First-principles data

crystal, symmetry, functional, remark, onset of direct absorption at 1 per μm [eV], theoretical onset above band gap [eV], onset of direct absorption at 10 per μm [eV], direct absorption at 589 nm [per μm], efficiency of an ideal solar cell 0.5 μm thick by direct absorption [%]
La2B4O9, P-1, r2SCAN shifted to the HSE06 gap, -, 6.98, 0.09, 7.35, 0.00, 0.0
monoclinic Fe₃Na₂F₈, #12, r2SCAN+U shifted to the HSE06 gap, -, 4.50, 1.32, 7.88, 0.00, 0.1
shannonite (dilead oxycarbonate), -, r2SCAN shifted to the HSE06 gap+SOC, -, 4.29, 0.09, 4.53, 0.00, 0.0
KBe2MoF8, R-3, r2SCAN+U shifted to the HSE06 gap, -, 6.97, 2.37, 7.17, 0.00, 0.0
tetragonal CoCs₂F₄, #139, r2SCAN+U shifted to the HSE06 gap, -, 6.92, 1.84, 6.99, 0.00, 0.0
orthorhombic PbBa₄Br₁₀, #71, r2SCAN+rVV10 shifted to the HSE06 gap, -, 4.70, 0.12, 4.91, 0.00, 0.0
orthorhombic AgYO₃, #57, r2SCAN shifted to the HSE06 gap, -, 3.05, 0.05, 3.27, 0.00, 4.1
NZP-type CdZr₄P₆O₂₄, -, r2SCAN shifted to the HSE06 gap, -, 6.01, 0.13, 6.56, 0.00, 0.0
AgScF5, Immm, r2SCAN shifted to the HSE06 gap, -, 3.02, 0.16, 3.26, 0.00, 3.7
trigonal SmSrTlBr₆, #163, r2SCAN+rVV10 shifted to the HSE06 gap, 4f levels left out, 4.73, 0.28, 4.92, 0.00, 0.0
trigonal ZnMgSe₂, #156, r2SCAN+rVV10 shifted to the HSE06 gap, -, 2.81, 0.03, 3.92, 0.00, 6.8
monoclinic RbSe₂IO₈, #12, r2SCAN shifted to the HSE06 gap, -, 3.78, 0.20, 4.39, 0.00, 0.3
orthorhombic CaBi₂O₉P₂, #62, r2SCAN shifted to the HSE06 gap, -, 4.00, 0.12, 4.65, 0.00, 0.0
clinopyroxene NaGe₂VO₆, -, r2SCAN+U shifted to the HSE06 gap, -, 3.55, 0.20, 5.56, 0.00, 0.6
monoclinic Na₃K₂RbBr₆, #12, r2SCAN+rVV10 shifted to the HSE06 gap, -, 5.49, 0.02, 6.23, 0.00, 0.0
monoclinic PbSnAs₂O₈, #12, r2SCAN shifted to the HSE06 gap, -, 4.99, 0.55, 5.45, 0.00, 0.0
FrLiMnSe2, I-4m2, r2SCAN+rVV10 shifted to the HSE06 gap, -, 3.42, 0.30, 3.71, 0.00, 1.5
orthorhombic TiLaSbO₆, #33, r2SCAN shifted to the HSE06 gap, -, 4.58, 0.23, 4.93, 0.00, 0.0
ScNb3(PO4)6, R3, r2SCAN shifted to the HSE06 gap, -, 4.61, 0.03, 4.72, 0.00, 0.0
triclinic C₁₆H₁₈NPS₂, #2, r2SCAN+rVV10 shifted to the HSE06 gap, -, 3.61, 0.11, 4.18, 0.00, 0.6
NbLuSr₂O₆ double perovskite, -, r2SCAN shifted to the HSE06 gap, -, 4.98, 0.11, 5.11, 0.00, 0.0
trigonal PaTlLiCl₆, #163, r2SCAN+rVV10 shifted to the HSE06 gap, -, 4.68, 1.28, 6.22, 0.00, 0.3
triclinic C₉H₁₀N₂O₅, #2, r2SCAN+rVV10 shifted to the HSE06 gap, -, 4.75, 0.17, 5.01, 0.00, 0.0
orthorhombic La₂NCl₂F, #72, r2SCAN shifted to the HSE06 gap, -, 4.60, 0.86, 4.95, 0.00, 0.0
triclinic Bi₂O₉S₂, #2, r2SCAN shifted to the HSE06 gap+SOC, -, 4.41, 0.08, 4.71, 0.00, 0.0
orthorhombic PbCa₃S₄, #47, r2SCAN shifted to the HSE06 gap, -, 2.86, 0.19, 3.01, 0.00, 5.8
triclinic C₁₁H₁₆N₃O₈P, #2, r2SCAN+rVV10 shifted to the HSE06 gap, -, 2.97, 0.00, 2.99, 0.00, 4.9
β-manganese tetraborate, -, r2SCAN+U shifted to the HSE06 gap, -, 6.68, 0.11, 8.13, 0.00, 0.0
triclinic C₁₂H₂₄N₂O₆S₂V, #1, r2SCAN+rVV10 shifted to the HSE06 gap, -, 4.97, 0.82, 5.82, 0.00, 0.0
triclinic Tl₂Ni(H₂P₂O₇)₂·2H₂O, #2, r2SCAN+U+rVV10 shifted to the HSE06 gap, -, 6.15, 0.35, 6.61, 0.00, 0.0
AgSc(SO4)2, C2/m, r2SCAN shifted to the HSE06 gap, -, 5.54, 0.29, 6.48, 0.00, 0.0
monoclinic HfGaF₅, #15, r2SCAN shifted to the HSE06 gap, -, 5.27, 0.05, 5.51, 0.00, 0.0